Calculated properties

AgLiCs2Po2 (Pmma, orthorhombic); r²SCAN+rVV10; net magnetic moment μ 0.00 μB per atom
CoSrK2H5 (I4mm, tetragonal); DFT-r2SCAN; net magnetic moment μ 0.00 μB per atom
RhTcGeAs (Pmc21, orthorhombic); DFT-PBEsol; net magnetic moment μ 0.00 μB per atom
Zr3MoSb2 (P-4m2); DFT-PBEsol; net magnetic moment μ 0.00 μB per atom
Ir2NiW (Cmcm, orthorhombic); DFT-r2SCAN; net magnetic moment μ 0.19 μB per atom
U3P3S (R3c); DFT-PBE; net magnetic moment μ 0.95 μB per atom
Ni6TiGe (P4/mmm, tetragonal); DFT-r2SCAN; net magnetic moment μ 0.00 μB per atom
PtPdAs (P-62m, hexagonal); DFT-PBE; net magnetic moment μ 0.00 μB per atom
Fe2CoPd (Cmcm), (001) surface, 8.1 Å film; optB88-vdW; net magnetic moment μ 1.97 μB per atom
Cu2S (R-3m); r²SCAN+rVV10; net magnetic moment μ 0.00 μB per atom
Cu3MnFeS4 (I-42m); DFT-r2SCAN; net magnetic moment μ 0.00 μB per atom
SrTl4I6 (P4/mnc, tetragonal); r²SCAN+rVV10; net magnetic moment μ 0.00 μB per atom
NiFe3Sr2As4 (P-1, triclinic); DFT-r2SCAN; net magnetic moment μ 0.00 μB per atom
AgCsBr3 (I4/mcm, tetragonal); DFT-r2SCAN; net magnetic moment μ 0.00 μB per atom
Sr(ClO4)2 (C2/m); DFT-r2SCAN; net magnetic moment μ 0.00 μB per atom
Pb2BaO3 (Cm, monoclinic); rev-vdW-DF2; net magnetic moment μ 0.00 μB per atom
CdO (P42/mnm); DFT-r2SCAN; net magnetic moment μ 0.00 μB per atom
Zr2HCl2 (C2/m, monoclinic); optB86b-vdW; net magnetic moment μ 0.00 μB per atom
Y4Ba3O9 (R32, rhombohedral); DFT-r2SCAN; net magnetic moment μ 0.00 μB per atom
Fe5Li3S8 (P1, triclinic); DFT-r2SCAN; net magnetic moment μ 0.19 μB per atom
MnNiCu2O6 (R3, rhombohedral); r²SCAN+U; net magnetic moment μ 0.10 μB per atom
BiLaRa2O6 (R-3, rhombohedral); DFT-r2SCAN; net magnetic moment μ 0.00 μB per atom
TiNa2O3 (P-1, triclinic); DFT-r2SCAN; net magnetic moment μ 0.00 μB per atom
IrOs4CoW2 (Amm2, orthorhombic); DFT-r2SCAN; net magnetic moment μ 0.00 μB per atom
NiAgRbF6 (F-43m, cubic); r²SCAN+U; net magnetic moment μ 0.00 μB per atom
Al3Zn9Mo2 (P-3m1, trigonal); DFT-r2SCAN; net magnetic moment μ 0.00 μB per atom
HgInAlTe4 (I-4); DFT-r2SCAN; net magnetic moment μ 0.00 μB per atom
ZnGeTeO6 (P312, trigonal); DFT-PBE; net magnetic moment μ 0.00 μB per atom
BaPbP2S6 (Pc); r²SCAN+rVV10; net magnetic moment μ 0.00 μB per atom
ScNi3H (Pm-3m); r²SCAN+rVV10; net magnetic moment μ 0.00 μB per atom
NiLiSb (P63/mmc, hexagonal); DFT-r2SCAN; net magnetic moment μ 0.00 μB per atom
CrMn4S5 (Cmc21, orthorhombic); r²SCAN+rVV10; net magnetic moment μ 0.00 μB per atom